compound	space group	functional	remark	result
ZnAl2Se4	I-4	DFT (PBEsol)	-	unit cell volume 330.0 Å³; number of formula units Z 2
WYBaCsO6	F-43m	DFT (r2SCAN)	-	unit cell volume 603.2 Å³; number of formula units Z 4; volume per atom 15.08 Å³
InCs2BSe5	Cc	DFT (r2SCAN)	-	unit cell volume (36 atoms) 1214 Å³
NiLaGeN	P4/nmm	vdW-DF3-opt2	-	unit cell volume (8 atoms) 127.4 Å³
ZnHgSe2	P-4m2	DFT-LDA	-	unit cell volume 98.98 Å³; number of atoms in the cell 4
CdMg4S5	I-4m2	DFT-LDA	-	unit cell volume 456.3 Å³; number of formula units Z 2
Au3PTe4	Pmn21	r2SCAN+rVV10	-	unit cell volume 460.5 Å³; number of formula units Z 2; volume per atom 28.78 Å³
Sc4Ni5Zn	P4/mmm	DFT (r2SCAN)	-	unit cell volume 147.8 Å³; number of atoms in the cell 10
SbAs9Cl26	P1	rev-vdW-DF2	-	unit cell volume (Z = 1) 1019 Å³
Zn2Pt3Sb	P-3m1	SevenNet-l3i5 (machine-learned potential)	-	unit cell volume (6 atoms) 99.68 Å³
scheelite-type yttrium vanadate	-	r2SCAN+rVV10	-	unit cell volume (Z = 4) 280.6 Å³; volume per atom 11.69 Å³
Al3Ag2Ta	P4mm	EAM (force field)	doubtful: it relaxed to a cell whose proportions differ from the given one's by over 8%	unit cell volume 103.0 Å³; number of formula units Z 1
CuAl	I4_1/amd	DFT (r2SCAN)	-	unit cell volume (8 atoms) 105.5 Å³
Pd2MgCa2	Immm	SevenNet-l3i5 (machine-learned potential)	-	unit cell volume 231.9 Å³; number of formula units Z 2
VSnYS5	P2_1/m	r2SCAN+rVV10	-	unit cell volume (Z = 6) 1003 Å³; volume per atom 20.89 Å³
NpLi3Se4	Fmmm	DFT (PBEsol)	-	unit cell volume 1315 Å³; number of atoms in the cell 64
AlBP2	P3m1	TM	-	unit cell volume (Z = 1) 62.70 Å³
PdAu5	R32	DFT (r2SCAN)	-	unit cell volume (hexagonal axes, 18 atoms) 307.7 Å³
CuAg2SbS4	I-42m	DFT (r2SCAN)	-	unit cell volume (Z = 2) 358.1 Å³
SnPbMg2Se4	P2/m	DFT (r2SCAN)	-	unit cell volume (Z = 1) 196.3 Å³
D024 Pd3Zr	-	DFT (PBEsol)	-	unit cell volume (Z = 4) 250.3 Å³; volume per atom 15.64 Å³
YPb2BiO6	C2/m	DFT-LDA	-	unit cell volume (Z = 2) 293.5 Å³
Ni2CoMg6	P2	DFT (PBEsol)	-	unit cell volume (18 atoms) 299.1 Å³; volume per atom 16.62 Å³
cupric selenide (CuSe)	C2/m	DFT-LDA	doubtful: it relaxed to a cell whose proportions differ from the given one's by over 8%	unit cell volume 125.5 Å³; number of atoms in the cell 8
NpNaRbCl5	C2/c	r2SCAN+U	-	unit cell volume (Z = 4) 1100 Å³; volume per atom 34.36 Å³
VGeSi	P4mm	MACE-MPA-0 (machine-learned potential)	-	unit cell volume 164.1 Å³; number of formula units Z 4
Ga3NAs2	P3m1	MS-PBEl	-	unit cell volume (6 atoms) 115.3 Å³
AgLi2Ge	Fm-3m	DFT (PBEsol)	-	unit cell volume 235.8 Å³; number of atoms in the cell 16
TlInH6	Fm-3m	DFT (r2SCAN)	-	unit cell volume 463.4 Å³; number of atoms in the cell 32; volume per atom 14.48 Å³
Hf7Ti3O20	P-1	hybrid DFT (HSE06)	-	unit cell volume 668.4 Å³; number of formula units Z 2; volume per atom 11.14 Å³
Pt3Al	Pmmn	SevenNet-0 (machine-learned potential)	-	unit cell volume (Z = 2) 122.1 Å³; volume per atom 15.26 Å³
CuPt-ordered Ga2AsP	R3m	HSEsol	-	unit cell volume (hexagonal axes) 252.7 Å³; number of atoms in the cell 12